{"formula": "Sc6Ge2AsTe3", "sg": "C2/m", "xc": "r2SCAN", "partial DOS of Sc 3d states at E_F per eV and Sc atom": 0.40, "partial DOS of Ge 4s states at E_F per eV and Ge atom": 0.001, "partial DOS of Ge 4p states at E_F per eV and Ge atom": 0.061, "partial DOS of As 4s states at E_F per eV and As atom": 0.002, "partial DOS of As 4p states at E_F per eV and As atom": 0.035, "partial DOS of Te 5s states at E_F per eV and Te atom": 0.001}
{"formula": "Zn₁₂AgCu₆", "sg": "R-3", "xc": "r2SCAN", "partial DOS of Cu 3d states at E_F per eV and Cu atom": 0.060, "partial DOS of Ag 4d states at E_F per eV and Ag atom": 0.032, "partial DOS of Zn 3d states at E_F per eV and Zn atom": 0.005}
{"formula": "SnBiBa₂Te₅", "sg": "Cmc2₁", "xc": "r²SCAN+rVV10", "partial DOS of Te 5p states at E_F per eV and Te atom": 0.20}
{"formula": "Rh₂LaAs", "sg": "Cmcm", "xc": "r2SCAN", "partial DOS of La 5d states at E_F per eV and La atom": 0.32, "partial DOS of La 4f states at E_F per eV and La atom": 0.055, "partial DOS of Rh 4d states at E_F per eV and Rh atom": 0.43, "partial DOS of As 4s states at E_F per eV and As atom": 0.020, "partial DOS of As 4p states at E_F per eV and As atom": 0.22}
{"formula": "ZnAg₃Sr₂", "sg": "Fmmm", "xc": "r2SCAN", "partial DOS of Sr 4d states at E_F per eV and Sr atom": 0.60, "partial DOS of Ag 4d states at E_F per eV and Ag atom": 0.030, "partial DOS of Zn 3d states at E_F per eV and Zn atom": 0.005}
{"formula": "Bi₂Pd₂HfMg", "sg": "I-42d", "xc": "r2SCAN", "partial DOS of Hf 5d states at E_F per eV and Hf atom": 0.085, "partial DOS of Pd 4d states at E_F per eV and Pd atom": 0.004, "partial DOS of Bi 6s states at E_F per eV and Bi atom": 0.005, "partial DOS of Bi 6p states at E_F per eV and Bi atom": 0.008}
{"formula": "NbMo2Fe9", "sg": "R-3m", "xc": "r2SCAN", "partial DOS of Nb 4d states at E_F per eV and Nb atom": 1.24, "partial DOS of Mo 4d states at E_F per eV and Mo atom": 1.10, "partial DOS of Fe 3d states at E_F per eV and Fe atom": 0.58}
{"formula": "Zr₃Sc", "sg": "P6₃/mmc", "xc": "r2SCAN", "partial DOS of Sc 3d states at E_F per eV and Sc atom": 0.53, "partial DOS of Zr 4d states at E_F per eV and Zr atom": 0.65}
{"formula": "WTa₅", "sg": "P4/mmm", "xc": "r2SCAN", "partial DOS of Ta 5d states at E_F per eV and Ta atom": 0.86, "partial DOS of W 5d states at E_F per eV and W atom": 0.87}
{"formula": "Ni3Te2", "sg": "Ibam", "xc": "r2SCAN", "partial DOS of Ni 3d states at E_F per eV and Ni atom": 0.74, "partial DOS of Te 5s states at E_F per eV and Te atom": 0.049, "partial DOS of Te 5p states at E_F per eV and Te atom": 0.42}
{"formula": "Ta2RuPt", "sg": "I4/mmm", "xc": "r2SCAN", "partial DOS of Ta 5d states at E_F per eV and Ta atom": 0.78, "partial DOS of Ru 4d states at E_F per eV and Ru atom": 0.43, "partial DOS of Pt 5d states at E_F per eV and Pt atom": 0.18}
{"formula": "Al₄PdCo₃", "sg": "P4/mmm", "xc": "r2SCAN", "partial DOS of Co 3d states at E_F per eV and Co atom": 0.39, "partial DOS of Pd 4d states at E_F per eV and Pd atom": 0.24, "partial DOS of Al 3p states at E_F per eV and Al atom": 0.16}
{"formula": "ZnPtPdMn", "sg": "I-4m2", "xc": "r2SCAN", "partial DOS of Mn 3d states at E_F per eV and Mn atom": 0.10, "partial DOS of Pd 4d states at E_F per eV and Pd atom": 0.063, "partial DOS of Pt 5d states at E_F per eV and Pt atom": 0.065, "partial DOS of Zn 3d states at E_F per eV and Zn atom": 0.004}
{"formula": "NiPtZn6", "sg": "Fmmm", "xc": "r2SCAN", "partial DOS of Ni 3d states at E_F per eV and Ni atom": 0.49, "partial DOS of Pt 5d states at E_F per eV and Pt atom": 0.18, "partial DOS of Zn 3d states at E_F per eV and Zn atom": 0.008}
{"formula": "Nb6V2W", "sg": "P-1", "xc": "r2SCAN", "partial DOS of Nb 4d states at E_F per eV and Nb atom": 0.78, "partial DOS of V 3d states at E_F per eV and V atom": 0.92, "partial DOS of W 5d states at E_F per eV and W atom": 0.53}
{"formula": "Al₃PdNb₂", "sg": "P6₃/mmc", "xc": "r2SCAN", "partial DOS of Nb 4d states at E_F per eV and Nb atom": 0.45, "partial DOS of Pd 4d states at E_F per eV and Pd atom": 0.13, "partial DOS of Al 3p states at E_F per eV and Al atom": 0.098}